DFT results

| Formula | Symmetry | System | Method | Remark | Result |
|---|---|---|---|---|---|
| Zn3In2Se6 | R3 | Zn vacancy | DFT-HSE06 | further charges may be stable | transition level (2+/0) above E_v 0.02 eV; transition level (2+/0) below E_c 1.86 eV; acceptor level (0/-) above E_v 1.03 eV; acceptor level (0/-) below E_c 0.85 eV; double acceptor level (-/2-) above E_v 1.36 eV; double acceptor level (-/2-) below E_c 0.53 eV |
| GaScMgO₄ | Imma | nitrogen-on-oxygen substitution, site 8i at 0.24 0.25 0.0 | DD-RSH-CAM | - | donor level (+/0) above E_v 2.55 eV; donor level (+/0) below E_c 3.88 eV; acceptor level (0/-) above E_v 3.57 eV; acceptor level (0/-) below E_c 2.86 eV |
| AgCd2GaS4 | I-42m | Yb on Cd's site | r²SCAN with HSE06 band edges | - | donor level (+/0) above E_v 1.04 eV; donor level (+/0) below E_c 1.06 eV |
| HfBaSi₃O₉ | P6̄c2 | missing oxygen atom, site 6k at 0.42 0.28 0.25 | DFT-HSE06 | - | transition level (2+/0) above E_v 2.69 eV; transition level (2+/0) below E_c 3.79 eV; acceptor level (0/-) above E_v 6.21 eV; acceptor level (0/-) below E_c 0.27 eV |
| C₃H₃InO₆ | P6₃ | fluorine-on-oxygen substitution, site 6c at 0.02 0.58 0.76 | r²SCAN+rVV10 with HSE06 band edges | - | donor level (+/0) above E_v 3.82 eV; donor level (+/0) below E_c 2.98 eV; acceptor level (0/-) above E_v 3.90 eV; acceptor level (0/-) below E_c 2.90 eV |
| LaCuS2 | P21/c | F on S's site, site 4e at 0.09 0.73 0.5 | r²SCAN with HSE06 band edges | further charges may be stable | donor level (+/0) above E_v 2.17 eV; donor level (+/0) below E_c 0.02 eV |
| Y3CuO6 | P-1 | Y vacancy, site 2i at 0.39 0.47 0.73 | DFT-HSE06 | further charges may be stable | transition level (-/3-) above E_v 1.85 eV; transition level (-/3-) below E_c 0.41 eV |
| ZnCa₂O₃ | Cmc2₁ | lanthanum-on-calcium substitution | DFT-HSE06 | - | donor level (+/0) above E_v 4.00 eV; donor level (+/0) below E_c 0.07 eV |